Task: estimate the PBEsol+DMFT result for a CaCo4In6(001) slab in I-42m (thickness t = 9.5 Å).
Answer: electronic heat capacity coefficient γ 61.54 mJ/(mol K²)

Task: estimate the r²SCAN result for AcAu3Si in I4mm.
Answer: energy above hull 0.0 meV/atom, cohesive energy 4.38 eV/atom, states at Fermi level 0.45 per eV per atom, unenhanced Sommerfeld coefficient 5.25 mJ/(mol K²), density 12.82 g/cm³ and formation energy with spin-orbit coupling -0.708 eV/atom

Task: estimate the r²SCAN result for MgPt2Ga in I4/mmm.
Answer: energy above hull 20 meV/atom, cohesive energy 4.78 eV/atom, states at Fermi level 0.20 per eV per atom, unenhanced Sommerfeld coefficient 1.84 mJ/(mol K²), density 13.46 g/cm³ and formation energy with spin-orbit coupling -0.766 eV/atom

Task: estimate the r²SCAN result for MgRuO4 in P2_1/c.
Answer: energy above hull 67 meV/atom, cohesive energy 4.81 eV/atom, states at Fermi level 0.12 per eV per atom, unenhanced Sommerfeld coefficient 1.74 mJ/(mol K²) and density 4.90 g/cm³

Q: What does r²SCAN+rVV10 give for melt-quenched amorphous La–Hf–O (23 at.% La, 14.1 at.% Hf and 62.8 at.% O) (remark: a learned potential made the glass)?
A: The vibrational entropy at 300 K is 2.93 k_B per atom and the zero-point energy is 55.3 meV/atom.

Q: What does r²SCAN give for Hf2V3Ru in R-3m?
A: The energy above hull is 0.0 meV/atom, the cohesive energy is 5.84 eV/atom, the states at Fermi level is 0.78 per eV per atom, the unenhanced Sommerfeld coefficient is 11.04 mJ/(mol K²), the density is 10.51 g/cm³ and the formation energy with spin-orbit coupling is -0.338 eV/atom.

Task: estimate the r²SCAN result for Zr4NSe5 in C2/m.
Answer: energy above hull 98 meV/atom, cohesive energy 5.59 eV/atom, states at Fermi level 0.31 per eV per atom, unenhanced Sommerfeld coefficient 7.3 mJ/(mol K²) and density 6.06 g/cm³

Q: What does PBEsol+DMFT give for Ta2CuRuNi2Ga2 in C222?
A: The electronic heat capacity coefficient γ is 9.496 mJ/(mol K²).

Experiment gives TiN (Fm-3m) at ambient pressure a Sommerfeld coefficient of 2.5 mJ/(mol K²) (low-temperature specific heat).
Q: What does PBEsol+DMFT give for TiN in P63/mmc (at 1.5 GPa)?
A: The electronic heat capacity coefficient γ is 2.376 mJ/(mol K²).

Task: estimate the r²SCAN result for MgFe6Ge6 in P6/mmm.
Answer: isochoric heat capacity (50 K) 65 J/(mol K), isochoric heat capacity (100 K) 183 J/(mol K), isochoric heat capacity (200 K) 276 J/(mol K), isochoric heat capacity (298 K) 300 J/(mol K), isochoric heat capacity (600 K) 318 J/(mol K) and isochoric heat capacity (1000 K) 322 J/(mol K)

Task: estimate the PBEsol+DMFT result for the (100) surface of Ru2Ir3Co2 in C2/m (8.7 Å film).
Answer: electronic heat capacity coefficient γ 52.192 mJ/(mol K²)

Task: estimate the r²SCAN result for MnRhTiS4 in Cm.
Answer: vibrational entropy (50 K) 14.0 J/(mol K), vibrational entropy (100 K) 53.9 J/(mol K), vibrational entropy (200 K) 133.7 J/(mol K), vibrational entropy (298 K) 193.9 J/(mol K), vibrational entropy (600 K) 309.4 J/(mol K) and vibrational entropy (1000 K) 396.9 J/(mol K)

Task: estimate the r²SCAN+U result for Sr2YAgCu2O7 in Ima2.
Answer: energy above hull 66 meV/atom, states at Fermi level 0.12 per eV per atom, unenhanced Sommerfeld coefficient 3.6 mJ/(mol K²) and density 5.96 g/cm³

Task: estimate the r²SCAN+rVV10 result for amorphous Hf55Zr29Si16 oxide (remark: a learned potential made the glass).
Answer: vibrational entropy at 300 K 2.26 k_B per atom and zero-point energy 73.6 meV/atom

Task: estimate the r²SCAN result for Sr3Pd2Ag7 in R-3m.
Answer: energy above hull 55 meV/atom, cohesive energy 3.08 eV/atom, states at Fermi level 0.44 per eV per atom, unenhanced Sommerfeld coefficient 12.4 mJ/(mol K²) and density 7.78 g/cm³

Q: What does r²SCAN+U give for V2Si2O7 in Fd-3m?
A: The vibrational entropy (50 K) is 4 J/(mol K), the vibrational entropy (100 K) is 23 J/(mol K), the vibrational entropy (200 K) is 78 J/(mol K), the vibrational entropy (298 K) is 138 J/(mol K), the vibrational entropy (600 K) is 285 J/(mol K) and the vibrational entropy (1000 K) is 414 J/(mol K).

Q: What does r²SCAN give for Sc2YN3 in P-3m1?
A: The lowest optical phonon at the zone centre (negative if imaginary) is 149.2 cm⁻¹, the mean linear thermal expansion coefficient at 300 K is 8.078 10⁻⁶/K, the thermal expansion coefficient across the c axis at 300 K is 8.297 10⁻⁶/K, the thermal expansion coefficient along the c axis at 300 K is 7.638 10⁻⁶/K, the mean Grüneisen parameter at 300 K is 1.816 and the heat capacity at constant pressure at 300 K is 118.86 J/(mol K).

Task: estimate the r²SCAN result for HfTiCSe in P-3m1.
Answer: energy above hull 13 meV/atom, cohesive energy 6.55 eV/atom, states at Fermi level 0.17 per eV per atom, unenhanced Sommerfeld coefficient 1.64 mJ/(mol K²), density 8.97 g/cm³ and formation energy with spin-orbit coupling -1.250 eV/atom

Q: What does r²SCAN give for Ca2MnGa3 in Cmcm?
A: The energy above hull is 37 meV/atom, the cohesive energy is 3.10 eV/atom, the states at Fermi level is 0.30 per eV per atom, the unenhanced Sommerfeld coefficient is 4.26 mJ/(mol K²) and the density is 4.73 g/cm³.

Task: estimate the r²SCAN+rVV10 result for Sc3AsTe3 in P63/m.
Answer: vibrational entropy (50 K) 31.5 J/(mol K), vibrational entropy (100 K) 94.5 J/(mol K), vibrational entropy (200 K) 192.5 J/(mol K), vibrational entropy (298 K) 256.9 J/(mol K), vibrational entropy (600 K) 375.9 J/(mol K) and vibrational entropy (1000 K) 464.1 J/(mol K)

Measurements on FeS2 (Pa-3) at ambient pressure find a Grüneisen parameter of 1.47 (derived from expansion, compressibility and heat capacity). Measurements on FeS2 (marcasite, Pnnm) at ambient pressure find a heat capacity of 62 J/(mol K) and a standard entropy of 53.9 J/(mol K) (298 K). Measurements on FeS2 (pyrite, Pa-3) at ambient pressure find a linear thermal expansion coefficient of 9.13 10⁻⁶/K (313 K).
Q: What does r²SCAN give for marcasite iron disulphide (FeS2) in Pnnm (8 GPa)?
A: The lowest optical phonon at the zone centre (negative if imaginary) is 220.2 cm⁻¹, the mean linear thermal expansion coefficient at 300 K is 6.043 10⁻⁶/K, the mean Grüneisen parameter at 300 K is 1.378, the heat capacity at constant pressure at 300 K is 59.58 J/(mol K) and the entropy at 298.15 K is 47.79 J/(mol K).

Task: estimate the r²SCAN result for La3SbO7 in Cmcm.
Answer: vibrational entropy (50 K) 23 J/(mol K), vibrational entropy (100 K) 74 J/(mol K), vibrational entropy (200 K) 175 J/(mol K), vibrational entropy (298 K) 257 J/(mol K), vibrational entropy (600 K) 428 J/(mol K) and vibrational entropy (1000 K) 563 J/(mol K)

Task: estimate the r²SCAN+rVV10 result for LiBaPu2Br8 in P2/m.
Answer: energy above hull 76 meV/atom, cohesive energy 3.91 eV/atom, states at Fermi level 0.47 per eV per atom, unenhanced Sommerfeld coefficient 13.3 mJ/(mol K²), density 5.08 g/cm³ and formation energy with spin-orbit coupling -1.940 eV/atom

Task: estimate the r²SCAN result for PrFe4B4 in P42/n.
Answer: energy above hull 53 meV/atom, states at Fermi level 0.43 per eV per atom, unenhanced Sommerfeld coefficient 9.09 mJ/(mol K²), density 6.86 g/cm³ and net moment without 4f moments 0.00 μB per formula unit